r2SCAN run on Nb2O2(SO4)3 (space group Pna21) finished: distance to the convex hull = 0.0 meV per atom, cohesion energy = 5.11 eV/atom, ρ_calc = 3.27 g/cm^3
r2SCAN run on Ca₄CoNi₂C₅ (space group C2/m) finished: distance to the convex hull = 12 meV per atom, cohesion energy = 5.27 eV/atom, ρ_calc = 3.52 g/cm^3
r2SCAN+rVV10 run on RbSrLaBr₆ (space group P3̄1c) finished: distance to the convex hull = 79 meV per atom, cohesion energy = 3.98 eV/atom, ρ_calc = 3.60 g/cm^3
r2SCAN+rVV10 run on CsEr₃Se₅ (space group Pnma) (remark: 4f levels left out) finished: distance to the convex hull = 0.0 meV per atom, ρ_calc = 6.32 g/cm^3
r2SCAN run on Gd3OSF5 (space group Pm) finished: distance to the convex hull = 1 meV per atom, cohesion energy = 6.22 eV/atom, ρ_calc = 7.01 g/cm^3
r2SCAN run on AgF₃ (space group Pnma) finished: distance to the convex hull = 0.0 meV per atom, ρ_calc = 4.41 g/cm^3
r2SCAN+U run on Rb₂KCeBr₆ (space group P2₁/c) finished: distance to the convex hull = 16 meV per atom, ρ_calc = 3.48 g/cm^3
r2SCAN run on CaSeO3 (space group P21) finished: distance to the convex hull = 14 meV per atom, cohesion energy = 4.65 eV/atom, ρ_calc = 3.31 g/cm^3